formula & symmetry & method & result \\
\hline
LiNSn & P6$_3$mc & DFT (r2SCAN) & highest hole effective mass in any crystal direction 2.40 m_e; VB1–VB2 splitting at the VBM 1.21 eV; smallest vertical gap to the next band up among states near the conduction band edge 0.73 eV; minimum splitting between the top two valence bands near the VBM 0.65 eV \\
lead(II) oxide (PbO) & P4/nmm & DFT (r2SCAN) & highest hole effective mass in any crystal direction 3.603 m_e; VB1–VB2 splitting at the VBM 1.76 eV \\
Cu$_2$KNbS$_4$ & Ama2 & r2SCAN+rVV10 & highest hole effective mass in any crystal direction 4.74 m_e; VB1–VB2 splitting at the VBM 0.61 eV; smallest vertical gap to the next band up among states near the conduction band edge 0.00 eV; minimum splitting between the top two valence bands near the VBM 0.04 eV \\
yttrium oxyhydroxide (YO(OH)) & Pm & r2SCAN+rVV10 & highest hole effective mass in any crystal direction 12.33 m_e; density of states effective mass of holes m$_{dh}$ 2.09 m_e; VB1–VB2 splitting at the VBM 0.08 eV; minimum splitting between the top two valence bands near the VBM 0.01 eV \\